Calculations on CaZnBr4 [I41/a] with r2SCAN+rVV10 yield a theoretical density of 4.28 g/cm^3, an E_hull (compound itself excluded from the hull) of 33 meV/atom and a cohesion energy of 3.26 eV atom⁻¹.
With GGA-PBE, we obtain for YNi5 [F-43m] (no spin) a theoretical density of 7.91 g/cm^3, a cohesion energy of 4.87 eV atom⁻¹ and a N(EF) of 1.55 per eV per atom. Measurements on YNi5 (CaCu5 type, P6/mmm) find a density of 7.76 g/cm³ (X-ray density from lattice constants).